Computed values

| formula | symmetry | functional | d ln μ/d ln V of the magnetic moment μ | bulk modulus [GPa] |
|---|---|---|---|---|
| Ti4V2Mo5 | P-1, #2 | DFT (r2SCAN) | 8.07 | 173 |